DFT results

When CaMg2NBi [P4/mmm] (on the lattice of CaMg2NSb) is calculated with MN15, the onset of strong absorption (10 per μm) is 2.259 eV, the reflectance at 589 nm is 32.30 %, the refractive index at 589 nm is 3.629, the extinction coefficient at 589 nm is 0.113, the refractive index at 193 nm is 2.047 and the extinction coefficient at 193 nm is 2.500.

We ran DD-r2SCANH on KFeF6 [R-3, rhombohedral] (in the unit cell of KOsF6) (remark: doubtful: the result may have an error that comes from the set-up or the analysis) and found that its onset of strong absorption (10 per μm) is 5.718 eV, its reflectance at 589 nm is 5.008 %, its refractive index at 589 nm is 1.577, its extinction coefficient at 589 nm is 0.000, its refractive index at 193 nm is 1.746 and its extinction coefficient at 193 nm is 1.280.

We ran mBJ on Be4CdTe5 [I-4m2, tetragonal] and found that its onset of strong absorption (10 per μm) is 3.278 eV, its reflectance at 589 nm is 22.40 %, its refractive index at 589 nm is 2.797, its extinction coefficient at 589 nm is 0.000, its refractive index at 193 nm is 1.725 and its extinction coefficient at 193 nm is 2.867.

We ran LDA on fcc Ar and found that its onset of strong absorption (10 per μm) is 8.714 eV, its reflectance at 589 nm is 2.312 %, its refractive index at 589 nm is 1.359, its extinction coefficient at 589 nm is 0.000, its refractive index at 193 nm is 1.444 and its extinction coefficient at 193 nm is 0.000. As measured, Ar (Fm-3m) has a refractive index of 1.29 (solid, at 488 nm, 60 K).

When BaAgPO4 [P-42c] is calculated with r2SCAN, the onset of strong absorption (10 per μm) is 5.822 eV, the reflectance at 589 nm is 6.502 %, the refractive index at 589 nm is 1.685, the extinction coefficient at 589 nm is 0.000, the refractive index at 193 nm is 2.058 and the extinction coefficient at 193 nm is 0.352.

When Au2HfSSe2 [C2/m, monoclinic] is calculated with r2SCAN, the onset of strong absorption (10 per μm) is 1.648 eV, the reflectance at 589 nm is 35.36 %, the refractive index at 589 nm is 3.740, the extinction coefficient at 589 nm is 0.822, the refractive index at 193 nm is 1.948 and the extinction coefficient at 193 nm is 1.630.

We ran HSE06+D3(BJ) on ZnSeO4 [I4_1/a, tetragonal] (ε_[100] = +0.75%, uniaxial) and found that its onset of strong absorption (10 per μm) is 5.464 eV, its reflectance at 589 nm is 9.432 %, its refractive index at 589 nm is 1.887, its extinction coefficient at 589 nm is 0.000, its refractive index at 193 nm is 2.207 and its extinction coefficient at 193 nm is 0.374.

When Fr2TeCl6 [Fm-3m, cubic] ((110) in-plane biaxial strain of +1.6%) is calculated with CAM-B3LYP, the onset of strong absorption (10 per μm) is 6.350 eV, the reflectance at 589 nm is 7.487 %, the refractive index at 589 nm is 1.753, the extinction coefficient at 589 nm is 0.000, the refractive index at 193 nm is 2.689 and the extinction coefficient at 193 nm is 0.279.

We ran HSE06 on Mg2Hg3S5 [I-4m2] and found that its onset of strong absorption (10 per μm) is 2.946 eV, its reflectance at 589 nm is 22.19 %, its refractive index at 589 nm is 2.756, its extinction coefficient at 589 nm is 0.244, its refractive index at 193 nm is 2.413 and its extinction coefficient at 193 nm is 0.715.

When K5H4Cl [R-3m, rhombohedral] is calculated with WC, the onset of strong absorption (10 per μm) is 3.585 eV, the reflectance at 589 nm is 7.632 %, the refractive index at 589 nm is 1.763, the extinction coefficient at 589 nm is 0.000, the refractive index at 193 nm is 1.300 and the extinction coefficient at 193 nm is 0.366.

When tetragonal WO3 [P4/ncc] (+0.75% uniaxial strain along [001]) is calculated with r2SCAN, the onset of strong absorption (10 per μm) is 2.296 eV, the refractive index at 589 nm is 2.995, the refractive index at 193 nm is 1.236 and the extinction coefficient at 193 nm is 1.121. In the lab, unstrained WO3 (P21/c) shows a refractive index of 2.5 (single crystal, 298 K, mean of principal indices, modified Chaulnes method).

When HRhS2 [Pmn2_1, orthorhombic] is calculated with revPBE0, the onset of strong absorption (10 per μm) is 2.525 eV, the reflectance at 589 nm is 32.27 %, the refractive index at 589 nm is 3.630, the extinction coefficient at 589 nm is 0.000, the refractive index at 193 nm is 1.852 and the extinction coefficient at 193 nm is 1.523.